Zr2TaGe2 (P4/mbm), (101) surface, 9.9 Å film by PBEsol → specific surface energy 2.39 J/m²
bixbyite indium oxide (Ia-3), germanium–germanium complex (Ge_In–Ge_In) by PBE0 → pairing energy (energy released on pairing) for Ge_In[+] + Ge_In[+] -> (Ge_In–Ge_In)[2+] -0.49 eV
LaNiRhSi2 (I-4m2) by r2SCAN → 4d-projected electron count per Rh site in the occupied bands 8.4, barycentre of the filled part of the Rh 4d band referenced to the Fermi energy -3.29 eV, 3p-projected electron count per Si site in the occupied bands 2.9, barycentre of the filled part of the Si 3p band referenced to the Fermi energy -3.47 eV
WRuN (C2/m) by PBEsol → lowest zone-center optical phonon frequency (negative if imaginary) 122.5 1/cm